First-principles data

When a-Al2O3-Lu2O3 (molar ratio 68:32) is calculated with r2SCAN+rVV10 (remark: a learned potential made the glass), the volumetric mass density is 5.56 g/cc.
When a-Al2O3-Ta2O5 (molar ratio 50:50) is calculated with r2SCAN+rVV10 (remark: a learned potential made the glass), the volumetric mass density is 5.92 g/cc.
We ran PBEsol on Ba2CaZn11 [Immm, #71] and found that its crystal density is 5.845 g/cc, its average nearest-neighbour interatomic distance is 2.703 Å, its lattice parameter a is 4.336 Å, its b-axis lattice constant is 9.164 Å, its cell length c is 14.78 Å and its average distance d_avg from Ca to the 17 nearest atoms is 3.317 Å.
We ran r2SCAN+D4 on BiAl2O3F3 [P63cm, #185] and found that its crystal density is 5.47 g/cc.
We ran r2SCAN on Na2InSbI3Br3 [P1, #1] and found that its crystal density is 3.978 g/cc, its average nearest-neighbour interatomic distance is 2.937 Å, its lattice parameter a is 7.684 Å, its b-axis lattice constant is 7.704 Å, its cell length c is 8.471 Å and its average distance d_avg from I to the 4 nearest atoms is 3.218 Å.
When Fe3Pt [Pmmm] is calculated with r2SCAN, the crystal density is 11.6 g/cc.
When LiSn [R-3m] is calculated with r2SCAN, the crystal density is 4.32 g/cc, the E_hull (compound itself excluded from the hull) is 75 meV/atom, the cohesive energy is 2.67 eV per atom and the density of states at the Fermi level is 0.12 per eV per atom.
When Mn7Ir5 [Pmmm, #47] is calculated with r2SCAN, the crystal density is 13.54 g/cc, the E_hull (compound itself excluded from the hull) is 2 meV/atom, the cohesive energy is 5.28 eV per atom and the density of states at the Fermi level is 0.45 per eV per atom.
When a random substitutional alloy of RuxCo1−xSi (x = 0.25) [P213, #198] is calculated with r2SCAN, the crystal density is 7.22 g/cc.
When Be4GeSiSe4 [R3m] is calculated with r2SCAN, the crystal density is 4.13 g/cc, the E_hull (compound itself excluded from the hull) is 94 meV/atom and the cohesive energy is 4.04 eV per atom.
We ran r2SCAN+rVV10 on amorphous Si72Ti16Al12 oxide (remark: a learned potential made the glass) and found that its volumetric mass density is 2.49 g/cc.
We ran r2SCAN+rVV10 on Al2TeSe2 [I41md] and found that its crystal density is 4.00 g/cc, its E_hull (compound itself excluded from the hull) is -15 meV/atom and its cohesive energy is 3.93 eV per atom.
When Ba2CuAgF12 [C2/m, #12] is calculated with r2SCAN, the crystal density is 4.932 g/cc, the average nearest-neighbour interatomic distance is 2.007 Å, the lattice parameter a is 10.31 Å, the b-axis lattice constant is 7.479 Å, the cell length c is 6.427 Å and the interaxial angle β in the conventional cell is 113.7 deg.
We ran r2SCAN on BaW2O7 [I4/mmm, #139] and found that its crystal density is 7.81 g/cc, its E_hull (compound itself excluded from the hull) is 182 meV/atom and its cohesive energy is 6.25 eV per atom.
When amorphous Ta89Si11 oxide is calculated with r2SCAN+rVV10 (remark: a learned potential made the glass), the mass per unit volume is 6.884 g/cc, the E is 89.673 GPa, the average number of nearest neighbors per cation is 5.411, the bond length (mean) is 1.923 Å and the formation energy is -3.010 eV per atom.
We ran r2SCAN on Sc3Co8Sn [P3m1, #156] and found that its crystal density is 7.28 g/cc.